Calculated properties

According to Boltzmann equation in r²SCAN+rVV10, with Hg's mass set to 65.4, tetragonal ordered Hg0.5Zn0.5S (P-4m2) (temperature: 300, mass of: Hg, mass: 65.4) has an off-diagonal share of the phonon thermal conductivity at 300 K from r2SCAN Boltzmann transport with one atomic species assigned a different mass of 4.89 %, a 4-phonon to total scattering rate ratio τ_4ph⁻¹/τ_tot⁻¹ for heat-carrying modes with one element's mass rescaled (phonon BTE, r2SCAN, 300 K) of 40.5 %, a phonon MFP at 50% κ_L accumulation at 300 K from the r2SCAN BTE with the atomic mass of one element modified of 10.9 nm, a BTE-calculated LTC along the a axis at 300 K using r2SCAN with one element assigned a different mass of 3.06 W/mK, a b-direction κ_ph at 300 K from the Peierls–Boltzmann equation at the r²SCAN level, with one element assigned a different atomic mass of 3.06 W/mK and a c-axis lattice thermal conductivity at 300 K from the Boltzmann transport equation in r2SCAN with the atomic mass of one element altered of 2.14 W/mK. At the Boltzmann equation in r²SCAN, with Rh's mass set to 27 level, rhombohedral RhBO3 (R-3c) (temperature: 300, mass of: Rh, mass: 27.0) shows an off-diagonal share of the phonon thermal conductivity at 300 K from r2SCAN Boltzmann transport with one atomic species assigned a different mass of 1.00 %, a 4-phonon to total scattering rate ratio τ_4ph⁻¹/τ_tot⁻¹ for heat-carrying modes with one element's mass rescaled (phonon BTE, r2SCAN, 300 K) of 5.0 %, a phonon MFP at 50% κ_L accumulation at 300 K from the r2SCAN BTE with the atomic mass of one element modified of 76.0 nm, a BTE-calculated LTC along the a axis at 300 K using r2SCAN with one element assigned a different mass of 70.46 W/mK, a b-direction κ_ph at 300 K from the Peierls–Boltzmann equation at the r²SCAN level, with one element assigned a different atomic mass of 70.46 W/mK and a c-axis lattice thermal conductivity at 300 K from the Boltzmann transport equation in r2SCAN with the atomic mass of one element altered of 75.47 W/mK. At the Boltzmann equation in r²SCAN+D4, with Bi's mass set to 121.8 level, BiScS3 (P21/m) (temperature: 300, mass of: Bi, mass: 121.8) shows an off-diagonal share of the phonon thermal conductivity at 300 K from r2SCAN Boltzmann transport with one atomic species assigned a different mass of 3.08 %, a 4-phonon to total scattering rate ratio τ_4ph⁻¹/τ_tot⁻¹ for heat-carrying modes with one element's mass rescaled (phonon BTE, r2SCAN, 300 K) of 4.1 %, a phonon MFP at 50% κ_L accumulation at 300 K from the r2SCAN BTE with the atomic mass of one element modified of 84.0 nm, a BTE-calculated LTC along the a axis at 300 K using r2SCAN with one element assigned a different mass of 6.19 W/mK, a b-direction κ_ph at 300 K from the Peierls–Boltzmann equation at the r²SCAN level, with one element assigned a different atomic mass of 7.29 W/mK and a c-axis lattice thermal conductivity at 300 K from the Boltzmann transport equation in r2SCAN with the atomic mass of one element altered of 1.36 W/mK. At the Boltzmann equation in r²SCAN, with Ag's mass set to 27 level, tetragonal LiAgO (I4/mmm) (temperature: 300, mass of: Ag, mass: 27.0) shows an off-diagonal share of the phonon thermal conductivity at 300 K from r2SCAN Boltzmann transport with one atomic species assigned a different mass of 5.94 %, a 4-phonon to total scattering rate ratio τ_4ph⁻¹/τ_tot⁻¹ for heat-carrying modes with one element's mass rescaled (phonon BTE, r2SCAN, 300 K) of 13.0 %, a phonon MFP at 50% κ_L accumulation at 300 K from the r2SCAN BTE with the atomic mass of one element modified of 31.4 nm, a BTE-calculated LTC along the a axis at 300 K using r2SCAN with one element assigned a different mass of 6.46 W/mK, a b-direction κ_ph at 300 K from the Peierls–Boltzmann equation at the r²SCAN level, with one element assigned a different atomic mass of 6.46 W/mK and a c-axis lattice thermal conductivity at 300 K from the Boltzmann transport equation in r2SCAN with the atomic mass of one element altered of 6.63 W/mK.